Computed values

Q: What does MACE-MPA-0+D3(BJ) (machine-learned potential) give for Mg5ZnS4Te2 (No. 156)?
A: The volume of the unit cell is 301.9 Å³, the number of atoms in the cell is 12 and the volume per atom is 25.16 Å³.

Q: What does r²SCAN give for ZnS (No. 160)?
A: The volume of the unit cell (hexagonal axes) is 469.8 Å³ and the number of atoms in the cell is 24.

Q: What does r²SCAN give for Ti3V3MoNi (No. 148)?
A: The volume of the unit cell (hexagonal axes, 48 atoms) is 692.4 Å³.

Q: What does r²SCAN give for TaTi2W3C3 (No. 156)?
A: The volume of the unit cell is 114.6 Å³, the number of atoms in the cell is 9 and the volume per atom is 12.73 Å³.

Task: estimate the PET-OMat-S (machine-learned potential) result for Hg2Cd3Se3Te2 (R3m).
Answer: volume of the unit cell (hexagonal axes) 982.3 Å³, number of formula units Z 3 and volume per atom 32.74 Å³

Q: What does GGA-PBEsol give for YCd2AsO6 (No. 146)?
A: The volume of the unit cell (hexagonal axes) is 361.1 Å³, the number of atoms in the cell is 30 and the volume per atom is 12.04 Å³.

Task: estimate the GGA-PBE result for ZrN (No. 194).
Answer: volume of the unit cell 48.48 Å³ and number of atoms in the cell 4

Q: What does GGA-PBEsol give for CaAg2 (No. 74)?
A: The volume of the unit cell (12 atoms) is 267.6 Å³.

Task: estimate the LDA result for Mn2CoSn3 (No. 65).
Answer: volume of the unit cell 203.4 Å³ and number of atoms in the cell 12

Task: estimate the HSE12s result for Ca2Pt2Pd2P3 (No. 119).
Answer: volume of the unit cell 319.8 Å³, number of atoms in the cell 18 and volume per atom 17.77 Å³

Task: estimate the GGA-PBEsol result for ordered Ge1.5Si1.5N4 (No. 6).
Answer: volume of the unit cell (14 atoms) 159.5 Å³

Q: What does r2SCAN+D3(BJ) give for VSe2 (R-3m)?
A: The volume of the unit cell (hexagonal axes, Z = 3) is 186.7 Å³.

Q: What does r²SCAN give for MgAu2ZnIn (P3m1)?
A: The volume of the unit cell (5 atoms) is 97.34 Å³.

Task: estimate the PET-MAD-S 1.6 (machine-learned potential) result for ordered Cs0.5Rb0.5LiSe (No. 99).
Answer: volume of the unit cell 167.5 Å³, number of atoms in the cell 6 and volume per atom 27.91 Å³

Q: What does GGA-PBEsol give for W3ReGeAs5 (No. 8)?
A: The volume of the unit cell (20 atoms) is 337.0 Å³ and the volume per atom is 16.85 Å³.

Q: What does r²SCAN give for TaMn4Mo5 (P4/mmm) (remark: doubtful)?
A: The volume of the unit cell (Z = 1) is 147.5 Å³.

Q: What does r²SCAN give for Pd3Sn2P (No. 36)?
A: The volume of the unit cell is 437.3 Å³, the number of formula units Z is 4 and the volume per atom is 18.22 Å³.

Q: What does r2SCAN+U give for Zn2Ti3O8 (No. 212)?
A: The volume of the unit cell (52 atoms) is 589.2 Å³.

Task: estimate the r2SCAN+rVV10 result for Ta4CN (No. 12).
Answer: volume of the unit cell (12 atoms) 161.8 Å³ and volume per atom 13.48 Å³

Task: estimate the r2SCAN+rVV10 result for ZnO (No. 62).
Answer: volume of the unit cell (16 atoms) 190.1 Å³

Q: What does r²SCAN give for SrCaHf2O6 (No. 123)?
A: The volume of the unit cell is 137.8 Å³ and the number of formula units Z is 1.

Task: estimate the GGA-PBEsol result for WAl2 (Cmcm).
Answer: volume of the unit cell (Z = 4) 179.1 Å³

Q: What does HSE06 give for ZnBeGeSiN4 (No. 7)?
A: The volume of the unit cell is 155.5 Å³ and the number of atoms in the cell is 16.

Task: estimate the GGA-PBEsol result for Ag3AuCu2Sn2 (No. 38).
Answer: volume of the unit cell (16 atoms) 270.6 Å³ and volume per atom 16.91 Å³

Task: estimate the EAM (force field) result for L12 ZrPt3 (No. 221).
Answer: volume of the unit cell 69.81 Å³ and number of atoms in the cell 4

Task: estimate the r2SCAN+rVV10 result for Na2InAlTe4 (I-4).
Answer: volume of the unit cell 560.5 Å³, number of atoms in the cell 16 and volume per atom 35.03 Å³

Q: What does PBEsol+U give for ZnB2O4 (No. 15)?
A: The volume of the unit cell (Z = 4) is 212.6 Å³.

Q: What does r²SCAN give for Cs2NaSbBr6 (No. 225)?
A: The volume of the unit cell is 1464 Å³ and the number of formula units Z is 4.

Q: What does GGA-PBEsol give for Zr6Mo (No. 148)?
A: The volume of the unit cell (hexagonal axes) is 439.5 Å³, the number of atoms in the cell is 21 and the volume per atom is 20.93 Å³.

Q: What does LDA give for B2 TiOs (Pm-3m)?
A: The volume of the unit cell is 28.08 Å³ and the number of atoms in the cell is 2.

Task: estimate the r²SCAN result for Li3Lu3Se5S (No. 8).
Answer: volume of the unit cell (Z = 2) 520.9 Å³ and volume per atom 21.70 Å³

Task: estimate the r²SCAN result for V12O13 (No. 148).
Answer: volume of the unit cell (hexagonal axes) 763.5 Å³ and number of atoms in the cell 75